DFT results

Ni(NO3)2 in Pmn21 / r²SCAN+U shifted to the HSE06 gap / absorption threshold for vertical transitions at α = 1 μm⁻¹ 4.71 eV / calculated onset energy in excess of the band gap Eg 0.08 eV / absorption threshold for vertical transitions at α = 10 μm⁻¹ 5.50 eV / α_direct at λ = 589 nm 0.00 per μm / maximum theoretical PV efficiency for a 0.5-micrometer-thick absorber (direct absorption only) 0.0 %
Sr2CuO2I in R-3m / r²SCAN shifted to the HSE06 gap + SOC / absorption threshold for vertical transitions at α = 1 μm⁻¹ 4.16 eV / calculated onset energy in excess of the band gap Eg 0.10 eV / absorption threshold for vertical transitions at α = 10 μm⁻¹ 4.52 eV / α_direct at λ = 589 nm 0.00 per μm / maximum theoretical PV efficiency for a 0.5-micrometer-thick absorber (direct absorption only) 0.0 %
YBi2MnO6 in P1 / r²SCAN+U shifted to the HSE06 gap / absorption threshold for vertical transitions at α = 1 μm⁻¹ 3.44 eV / calculated onset energy in excess of the band gap Eg 0.33 eV / absorption threshold for vertical transitions at α = 10 μm⁻¹ 4.51 eV / α_direct at λ = 589 nm 0.00 per μm / maximum theoretical PV efficiency for a 0.5-micrometer-thick absorber (direct absorption only) 1.5 %
AgAsOF4 in P21/c / r²SCAN shifted to the HSE06 gap / absorption threshold for vertical transitions at α = 1 μm⁻¹ 4.23 eV / calculated onset energy in excess of the band gap Eg 0.57 eV / absorption threshold for vertical transitions at α = 10 μm⁻¹ 6.60 eV / α_direct at λ = 589 nm 0.00 per μm / maximum theoretical PV efficiency for a 0.5-micrometer-thick absorber (direct absorption only) 0.1 %
Ba3Ga2Se6 in C2/c / r²SCAN+rVV10 shifted to the HSE06 gap / absorption threshold for vertical transitions at α = 1 μm⁻¹ 3.32 eV / calculated onset energy in excess of the band gap Eg 0.38 eV / absorption threshold for vertical transitions at α = 10 μm⁻¹ 3.67 eV / α_direct at λ = 589 nm 0.00 per μm / maximum theoretical PV efficiency for a 0.5-micrometer-thick absorber (direct absorption only) 2.2 %
Cs2VCl4F2 in C2/m / r²SCAN+U+rVV10 shifted to the HSE06 gap / absorption threshold for vertical transitions at α = 1 μm⁻¹ 3.59 eV / calculated onset energy in excess of the band gap Eg 0.50 eV / absorption threshold for vertical transitions at α = 10 μm⁻¹ 3.89 eV / α_direct at λ = 589 nm 0.00 per μm / maximum theoretical PV efficiency for a 0.5-micrometer-thick absorber (direct absorption only) 1.5 %
HgSnGeO5 in C2/c / r²SCAN shifted to the HSE06 gap / absorption threshold for vertical transitions at α = 1 μm⁻¹ 3.16 eV / calculated onset energy in excess of the band gap Eg 0.42 eV / absorption threshold for vertical transitions at α = 10 μm⁻¹ 4.30 eV / α_direct at λ = 589 nm 0.00 per μm / maximum theoretical PV efficiency for a 0.5-micrometer-thick absorber (direct absorption only) 3.2 %
potassium sodium beryllium bromide KNaBeBr4 in P21/m / r²SCAN+rVV10 shifted to the HSE06 gap / absorption threshold for vertical transitions at α = 1 μm⁻¹ 5.77 eV / calculated onset energy in excess of the band gap Eg 0.15 eV / absorption threshold for vertical transitions at α = 10 μm⁻¹ 6.75 eV / α_direct at λ = 589 nm 0.00 per μm / maximum theoretical PV efficiency for a 0.5-micrometer-thick absorber (direct absorption only) 0.0 %
SrI2 in Pbca / r²SCAN+rVV10 shifted to the HSE06 gap / absorption threshold for vertical transitions at α = 1 μm⁻¹ 5.05 eV / calculated onset energy in excess of the band gap Eg 0.11 eV / absorption threshold for vertical transitions at α = 10 μm⁻¹ 5.31 eV / α_direct at λ = 589 nm 0.00 per μm / maximum theoretical PV efficiency for a 0.5-micrometer-thick absorber (direct absorption only) 0.0 %